Simulation summary

Task: estimate the DFT (r2SCAN) result for Y2TiZnAs2O2 [P-4m2].
Answer: V<sub>zz</sub>(Zn) 3.43 ×10²¹ V/m², quadrupole asymmetry parameter for zinc 0.01, abs(C<sub>Q</sub>) for Zn 10.1 MHz, highest zero-field quadrupole resonance frequency of the Zn nuclei 3.04 MHz, V<sub>zz</sub>(As) 12.5 ×10²¹ V/m² and quadrupole asymmetry parameter for arsenic 0.70

Task: estimate the DFT (r2SCAN) result for ScAgSi [#62].
Answer: V<sub>zz</sub>(Sc) 1.14 ×10²¹ V/m², quadrupole asymmetry parameter for scandium 0.71, abs(C<sub>Q</sub>) for Sc 6.06 MHz, highest zero-field quadrupole resonance frequency of the Sc nuclei 1.23 MHz, V<sub>zz</sub>(Ag) -3.12 ×10²¹ V/m² and quadrupole asymmetry parameter for silver 0.26

Q: What does DFT (r2SCAN) give for ScHfB<sub>4</sub> [#71]?
A: The V<sub>zz</sub>(Sc) is 1.60 ×10²¹ V/m², the quadrupole asymmetry parameter for scandium is 0.12, the abs(C<sub>Q</sub>) for Sc is 8.53 MHz, the highest zero-field quadrupole resonance frequency of the Sc nuclei is 1.83 MHz, the V<sub>zz</sub>(Hf) is 8.66 ×10²¹ V/m² and the quadrupole asymmetry parameter for hafnium is 0.27.

Task: estimate the DFT (r2SCAN) result for LaFeNi<sub>2</sub> [#194].
Answer: V<sub>zz</sub>(La) -11.6 ×10²¹ V/m², quadrupole asymmetry parameter for lanthanum 0.00, abs(C<sub>Q</sub>) for La 57.6 MHz, highest zero-field quadrupole resonance frequency of the La nuclei 12.4 MHz, V<sub>zz</sub>(Fe) 7.58 ×10²¹ V/m² and quadrupole asymmetry parameter for iron 0.00

Task: estimate the DFT (r2SCAN) result for Ag4InGa [C2/m].
Answer: V<sub>zz</sub>(Ag) 1.99 ×10²¹ V/m², quadrupole asymmetry parameter for silver 0.54, V<sub>zz</sub>(In) 10.6 ×10²¹ V/m², quadrupole asymmetry parameter for indium 0.36, abs(C<sub>Q</sub>) for In 197 MHz and highest zero-field quadrupole resonance frequency of the In nuclei 32.5 MHz

Task: estimate the DFT (r2SCAN) result for ordered ZnTe<sub>0.5</sub>S<sub>0.5</sub> [#115].
Answer: V<sub>zz</sub>(S) -3.58 ×10²¹ V/m², quadrupole asymmetry parameter for sulfur 0.00, abs(C<sub>Q</sub>) for S 6.01 MHz and highest zero-field quadrupole resonance frequency of the S nuclei 3.00 MHz

Task: estimate the DFT (r2SCAN) result for Ni<sub>12</sub>Sn<sub>3</sub>As [#123].
Answer: V<sub>zz</sub>(As) -1.68 ×10²¹ V/m², quadrupole asymmetry parameter for arsenic 0.00, abs(C<sub>Q</sub>) for As 12.6 MHz and highest zero-field quadrupole resonance frequency of the As nuclei 6.32 MHz

Q: What does DFT (r2SCAN) give for Rb<sub>3</sub>H<sub>6</sub>TeO<sub>6</sub>Cl<sub>3</sub> [#167]?
A: The V<sub>zz</sub>(Rb) is 4.51 ×10²¹ V/m², the quadrupole asymmetry parameter for rubidium is 0.17, the abs(C<sub>Q</sub>) for Rb is 14.5 MHz, the highest zero-field quadrupole resonance frequency of the Rb nuclei is 7.31 MHz, the V<sub>zz</sub>(H) is 3.47 ×10²¹ V/m² and the quadrupole asymmetry parameter for hydrogen is 0.11.

Q: What does DFT (r2SCAN) give for Sc<sub>2</sub>FeCo<sub>5</sub>B<sub>2</sub> [#127]?
A: The V<sub>zz</sub>(B) is 0.14 ×10²¹ V/m², the quadrupole asymmetry parameter for boron is 0.27, the abs(C<sub>Q</sub>) for B is 0.137 MHz and the highest zero-field quadrupole resonance frequency of the B nuclei is 0.069 MHz.

Q: What does DFT (r2SCAN) give for BaPt<sub>3</sub>Ag<sub>2</sub> [#191]?
A: The V<sub>zz</sub>(Ba) is 2.15 ×10²¹ V/m², the quadrupole asymmetry parameter for barium is 0.00, the abs(C<sub>Q</sub>) for Ba is 12.3 MHz, the highest zero-field quadrupole resonance frequency of the Ba nuclei is 6.13 MHz, the V<sub>zz</sub>(Ag) is -15.5 ×10²¹ V/m² and the quadrupole asymmetry parameter for silver is 0.00.

Task: estimate the DFT (r2SCAN) result for CaLa<sub>2</sub>TiO<sub>6</sub> [#148].
Answer: V<sub>zz</sub>(O) 1.89 ×10²¹ V/m², quadrupole asymmetry parameter for oxygen 0.81, abs(C<sub>Q</sub>) for O 1.17 MHz and highest zero-field quadrupole resonance frequency of the O nuclei 0.319 MHz

Task: estimate the r²SCAN+rVV10 result for SrLa<sub>2</sub>Se<sub>4</sub> [#122].
Answer: V<sub>zz</sub>(Sr) 2.37 ×10²¹ V/m², quadrupole asymmetry parameter for strontium 0.00, abs(C<sub>Q</sub>) for Sr 17.5 MHz, highest zero-field quadrupole resonance frequency of the Sr nuclei 2.91 MHz, V<sub>zz</sub>(La) 6.24 ×10²¹ V/m² and quadrupole asymmetry parameter for lanthanum 0.52